Calculated properties

r²SCAN gives K2SrTiO4 (Pmn21, #31) an energy of formation of -2.68 eV/atom.